r2SCAN meta-GGA predicts that CuMgOF2 (space group P2/m) has a unit cell volume (40 atoms) of 426.0 Å³ and a volume per atom of 10.65 Å³.

SevenNet-0 (machine-learned potential) predicts that HfZrMoN3 (space group P3m1) has a cell volume V (12 atoms) of 136.5 Å³.

r2SCAN+rVV10 gives Bi₁₀Se₃ (space group R3̄m, no. 166) a cell volume V (hexagonal axes) of 1281 Å³, a number of formula units Z of 3 and a volume per atom of 32.84 Å³.

r2SCAN+U+rVV10 predicts that brucite-type MnO₂H₂ has a conventional cell volume (5 atoms) of 43.75 Å³.

PET-MAD-S 1.6 (machine-learned potential) gives Re₃NbS₄Te₄ (space group R3m, no. 160) a cell volume (hexagonal axes, Z = 3) of 797.3 Å³.

WC gives RhAgRb₂F₆ (space group Fm3̄m, no. 225) a cell volume V of 651.6 Å³ and a number of atoms in the cell of 40.

DFT (PBEsol) predicts that GaNi₅P (space group P4/mmm, no. 123) has a cell volume (Z = 1) of 78.18 Å³.

r2SCAN+U predicts that NiTlO₃ (space group R3, no. 146) has a unit cell volume (hexagonal axes) of 326.1 Å³ and a number of atoms in the cell of 30.